| Crystal | Symmetry | Functional | E_above_hull [meV atom⁻¹] | Atomization energy per atom [eV/atom] | Mass density [g/cm³] | Formation energy E_f calculated with spin–orbit coupling (SOC) [eV/atom] |
|---|---|---|---|---|---|---|
| trigonal LiAc₃Ti₂O₉ | P-3m1 | DFT-r2SCAN | 0.0 | 6.65 | 8.23 | -3.510 |